Computed values

monoclinic Ca3Ag2Ge4 [C2/m, monoclinic]
functional: r2SCAN
average atomic basin volume of calcium from Bader analysis: 14.5 Å3
average atomic basin volume of silver from Bader analysis: 23.3 Å3
average atomic basin volume of germanium from Bader analysis: 27.3 Å3

tetragonal Ba2SrAg3O6 [P4/mmm, tetragonal]
functional: r2SCAN
average atomic basin volume of silver from Bader analysis: 19.8 Å3
average atomic basin volume of barium from Bader analysis: 25.4 Å3
average atomic basin volume of strontium from Bader analysis: 15.6 Å3
average atomic basin volume of oxygen from Bader analysis: 13.5 Å3

tetragonal BaAu4Al4 [I4/m, tetragonal]
functional: r2SCAN
average atomic basin volume of barium from Bader analysis: 28.7 Å3
average atomic basin volume of gold from Bader analysis: 32.6 Å3
average atomic basin volume of aluminum from Bader analysis: 7.7 Å3

monoclinic Ni2FeTe6 [C2/m, monoclinic]
functional: r²SCAN+rVV10
average atomic basin volume of nickel from Bader analysis: 12.6 Å3
average atomic basin volume of iron from Bader analysis: 12.1 Å3
average atomic basin volume of tellurium from Bader analysis: 28.4 Å3

SrIrAlSi2 [I-4m2]
functional: r2SCAN
average atomic basin volume of strontium from Bader analysis: 16.7 Å3
average atomic basin volume of iridium from Bader analysis: 25.3 Å3
average atomic basin volume of aluminum from Bader analysis: 6.4 Å3
average atomic basin volume of silicon from Bader analysis: 20.8 Å3

BaSrCrO4 [P21/m]
functional: r²SCAN+U
average atomic basin volume of barium from Bader analysis: 25.2 Å3
average atomic basin volume of strontium from Bader analysis: 16.9 Å3
average atomic basin volume of chromium from Bader analysis: 8.1 Å3
average atomic basin volume of oxygen from Bader analysis: 17.1 Å3

Sr2Ir2O7 [Imma]
functional: r2SCAN
average atomic basin volume of strontium from Bader analysis: 15.9 Å3
average atomic basin volume of iridium from Bader analysis: 11.6 Å3
average atomic basin volume of oxygen from Bader analysis: 12.5 Å3

Ni2RuPd [P4/mmm]
functional: r2SCAN
average atomic basin volume of nickel from Bader analysis: 10.5 Å3
average atomic basin volume of ruthenium from Bader analysis: 13.7 Å3
average atomic basin volume of palladium from Bader analysis: 14.7 Å3